Simulation summary

formula; space group; functional; remark; result
NaZn3GaSe5; P2_12_12_1; r2SCAN+rVV10; -; net moment 0.00 μB/formula unit
MgFeB14; Imma; DFT-r2SCAN; -; net magnetic moment 0.00 μB/formula unit
NaSnN; P6_3mc; optB86b-vdW; -; magnetic moment 0.00 μB per formula unit
Pd2Au; Immm; DFT-r2SCAN; the magnetic order is undecided; net moment per formula unit 0.44 μB